Calculated properties

PET-OMAD-S (machine-learned potential) gives Na3YIn2S6 in C2/m a unit-cell volume (24 atoms) of 510.0 Å³. DFT-PBE gives VMoNi4 in C2/m a unit-cell volume of 143.1 Å³ and a number of formula units Z of 2. HISS predicts that Ca2SiGeO6 in Fm-3m has a unit-cell volume of 382.6 Å³, a number of atoms in the cell of 40 and a volume per atom of 9.565 Å³. DFT-HSE06 predicts that PrFeO3 perovskite has a unit-cell volume of 240.0 Å³ and a number of atoms in the cell of 20. r²SCAN+SOC gives TaN in Cmcm a unit-cell volume (Z = 4) of 85.85 Å³. r²SCAN+rVV10 predicts that fluorite-type SrCl2 has a unit-cell volume of 335.9 Å³, a number of atoms in the cell of 12 and a volume per atom of 27.99 Å³. r²SCAN+D3(BJ)-ATM predicts that NaLiH4O2BrI in Pm has a unit-cell volume of 154.5 Å³ and a number of formula units Z of 1. DFT-PBE predicts that CaBeSi in P6_3/mmc has a unit-cell volume of 113.7 Å³, a number of formula units Z of 2 and a volume per atom of 18.95 Å³.